First-principles data

- SnGe4SiN8 (space group Pm): MACE-MPA-0+D3(BJ) (machine-learned potential) unit cell volume 178.9 Å³, number of atoms in the cell 14